DFT results

With r2SCAN meta-GGA, we obtain for C6N6Na2RuZn (No. 225) a cell volume V (Z = 4) of 1181 Å³.
With SOGGA, we obtain for CaPtSi2 (No. 194) a cell volume V of 140.1 Å³, a number of atoms in the cell of 8 and a volume per atom of 17.52 Å³.
With rev-vdW-DF2, we obtain for AgBr2Cl6Cu3 (No. 8) a cell volume V (24 atoms) of 553.8 Å³.
With r2SCAN meta-GGA, we obtain for hcp Pt (P63/mmc) a cell volume V (2 atoms) of 30.91 Å³ and a volume per atom of 15.46 Å³.
Calculations on Al3Hf2Mg (No. 194) with DFT (PBE) yield a cell volume V of 218.4 Å³ and a number of atoms in the cell of 12.
Calculations on O12ReU3 (No. 229) with r2SCAN meta-GGA yield a cell volume V (32 atoms) of 536.2 Å³.
With r2SCAN+rVV10, we obtain for AgMn3RbSe4 (No. 3) a cell volume V (Z = 1) of 249.8 Å³.
Calculations on Ag3AsCa3P2 (No. 174) with DFT (PBEsol) yield a cell volume V of 176.7 Å³ and a number of atoms in the cell of 9.